At the HSE level, Ga₂La₄SiGe₅ (C2) shows a unit-cell volume of 560.1 Å³ and a number of formula units Z of 2.

At the r²SCAN level, Pd3Ag6Au2 (P-1) shows a volume of the conventional unit cell of 182.5 Å³, a number of formula units Z of 1 and a volume per atom of 16.59 Å³.

At the r²SCAN level, Cd₂BaS₃ (Immm) shows a unit cell volume (12 atoms) of 293.5 Å³.

At the r²SCAN level, V3CoBe3B2 (P-62m) shows a volume of the conventional unit cell (9 atoms) of 82.62 Å³.

According to GGA-PBEsol, MoTiN (I4₁md) has a conventional cell volume (Z = 4) of 141.9 Å³.

According to OFR2, ZnAu5P (P4/mmm) has a unit cell volume of 120.4 Å³ and a number of formula units Z of 1.

According to r2SCAN+U, Y3TiO6 (P21/c) has a unit-cell volume of 257.2 Å³, a number of formula units Z of 2 and a volume per atom of 12.86 Å³.

At the GGA-PBEsol level, Sn₂Ge₃ (Cm) shows a volume of the unit cell of 546.5 Å³, a number of formula units Z of 4 and a volume per atom of 27.32 Å³.

According to HSE, Y₄C₂SbP (P-6m2) has a cell volume V (8 atoms) of 167.1 Å³.

According to r²SCAN, InAlMg₆ (P4/mmm) has a unit cell volume of 170.9 Å³, a number of atoms in the cell of 8 and a volume per atom of 21.36 Å³.

At the r2SCAN+D3 level, ScNi2 (Fd-3m) shows a volume of the unit cell (Z = 8) of 315.6 Å³.

At the r2SCAN+rVV10 level, Bi₂GaNaRb₂ (Ibam) shows a unit cell volume (Z = 4) of 864.7 Å³ and a volume per atom of 36.03 Å³.

At the PET-MAD-S 1.6 (machine-learned potential) level, rock-salt HfC (Fm-3m) shows a unit cell volume of 100.0 Å³ and a number of formula units Z of 4.

According to r²SCAN, Li₅HF₄ (R-3m) has a cell volume (hexagonal axes, 30 atoms) of 239.4 Å³.

At the DFT-LDA level, Au₂PtMn (P4/mmm) (remark: not the ground state) shows a conventional cell volume (4 atoms) of 61.34 Å³ and a volume per atom of 15.34 Å³.

According to optB86b-vdW, Cd₈IrCu₃ (Pm-3m) has a volume of the unit cell (12 atoms) of 247.0 Å³ and a volume per atom of 20.58 Å³.